Computed values

At the HISS level, a 2D sheet of Ti2VSe6 (C2/m) (2-layer slab) shows a net moment of 0.17 μB per atom.